Calculated properties

Compound  Symmetry  Theory  Result
SrFe2O(BO3)2  R32  r2SCAN+U  hole mass (in the ab plane) 8.0 m_e; hole mass (along c) 33 m_e
Ag2S3  Fdd2  r2SCAN+rVV10  hole mass (along a) 0.31 m_e; hole mass (along c) 0.89 m_e; hole mass (along b) 0.92 m_e
N2OTaY  Pnma  DFT (r2SCAN)  hole mass (along a) 0.18 m_e; hole mass (along c) 0.55 m_e; hole mass (along b) 14 m_e
C28H36N2  P-1  r2SCAN+rVV10  hole mass (at 14° from [01−1]) 7.7 m_e; hole mass (at 19° from [1−10]) 27 m_e
Pr2S2Te  P-3m1  r2SCAN+rVV10  hole mass (in the ab plane) 0.69 m_e; hole mass (along c) 0.47 m_e
F6K2Pd  P-3m1  DFT (r2SCAN)  hole mass (in the ab plane) 11 m_e; hole mass (along c) 3.9 m_e
MnO9P3  P212121  r2SCAN+U  hole mass (along c) 4.0 m_e; hole mass (along a) 8.3 m_e
P2Se  Pm  r2SCAN+rVV10  hole mass (at 7° from the normal to the ab plane) 0.45 m_e; hole mass (at 7° from a) 1.8 m_e; hole mass (along b) 2.0 m_e
B2HgO6Sr2  C2/m  DFT (r2SCAN)  hole mass (along b) 0.57 m_e; hole mass (at 11° from c) 2.6 m_e; hole mass (at 11° from the normal to the bc plane) 20 m_e
C10H14MgN4O8  P-1  r2SCAN+rVV10  hole mass (at 7° from [11−1]) 8.7 m_e; hole mass (at 4° from [1−10]) 16 m_e
At4CaSr  P2/m  r2SCAN+rVV10  hole mass (along a) 0.36 m_e; hole mass (along c) 1.5 m_e; hole mass (along b) 1.5 m_e
BrKO3  R3m  DFT (r2SCAN)  hole mass (in the ab plane) 2.4 m_e; hole mass (along c) 1.1 m_e
CeAgPa2O8  F222  DFT (r2SCAN)  hole mass (along a) 5.1 m_e; hole mass (along b) 6.4 m_e; hole mass (along c) 13 m_e
Cs2Si2Se5  C2/c  r2SCAN+rVV10  hole mass (at 7° from the normal to the bc plane) 3.2 m_e; hole mass (along b) 4.9 m_e; hole mass (at 7° from c) 19 m_e
Cl5CoCs3  I4/mcm  r2SCAN+U+rVV10  hole mass (in the ab plane) 3.4 m_e; hole mass (along c) 13 m_e
C28H20N2O4  P-1  r2SCAN+rVV10  hole mass (along a) 2.2 m_e
LaSnSbO6  P312  DFT (r2SCAN)  hole mass (in the ab plane) 5.0 m_e; hole mass (along c) 3.3 m_e
CuIrS2  C2/m  DFT (r2SCAN)  hole mass (at 24° from the normal to the ab plane) 0.60 m_e; hole mass (along [10−1]) 0.92 m_e; hole mass (along b) 2.9 m_e
Lu3O4Br  Cmcm  DFT (r2SCAN)  hole mass (along a) 2.2 m_e; hole mass (along c) 3.6 m_e; hole mass (along b) 5.0 m_e
Ba4CN4  Pnma  DFT (r2SCAN)  hole mass (along b) 4.7 m_e; hole mass (along a) 5.3 m_e; hole mass (along c) 16 m_e
C12H15FN2O4  C2  r2SCAN+rVV10  hole mass (along a) 16 m_e; hole mass (normal to the ab plane) 31 m_e
C2O6ScTl  C2/c  DFT (r2SCAN)  hole mass (at 12° from the normal to the bc plane) 2.7 m_e; hole mass (at 12° from c) 4.9 m_e; hole mass (along b) 6.0 m_e
BaCN2  P3121  DFT (r2SCAN)  hole mass (in the ab plane) 4.4 m_e; hole mass (along c) 4.6 m_e
AgAuCs2H6  I4/mmm  DFT (r2SCAN)  hole mass (in the ab plane) 0.51 m_e; hole mass (along c) 1.8 m_e
BaO8TeV2  P21/c  DFT (r2SCAN)  hole mass (at 4° from the normal to the bc plane) 0.99 m_e; hole mass (at 4° from c) 1.8 m_e; hole mass (along b) 2.1 m_e
Br8Co2PdRb  P-1  r2SCAN+U+rVV10  hole mass (at 16° from [1−1−1]) 1.1 m_e; hole mass (at 29° from b) 2.4 m_e; hole mass (at 21° from [1−11]) 5.7 m_e
Ag4MnS6Sb2  P21/c  DFT (r2SCAN)  hole mass (at 3° from the normal to the ab plane) 1.3 m_e; hole mass (along b) 3.1 m_e; hole mass (at 3° from a) 4.8 m_e
Ag2CeCs2Te4  C2/m  r2SCAN+rVV10  hole mass (along b) 0.40 m_e; hole mass (along a) 3.8 m_e
AlBiO3  R-3  r2SCAN+rVV10  hole mass (in the ab plane) 1.5 m_e; hole mass (along c) 5.3 m_e
orthorhombic AgCl2Cs  -  r2SCAN+rVV10  hole mass (along c) 0.57 m_e; hole mass (along a) 3.8 m_e; hole mass (along b) 32 m_e
Dy2O4Sr  Pnma  DFT (r2SCAN)  hole mass (along c) 2.4 m_e; hole mass (along a) 3.3 m_e; hole mass (along b) 3.6 m_e
BaCoOS  Cmcm  DFT (r2SCAN)  hole mass (along c) 2.5 m_e; hole mass (along a) 7.1 m_e; hole mass (along b) 11 m_e